Within DFT-r2SCAN, ScNb4C4 in I4/m, no. 87 is found to have a mean Bader charge (Sc) of 1.57 e, a mean Bader charge (Nb) of 1.52 e and a mean Bader charge (C) of -1.91 e.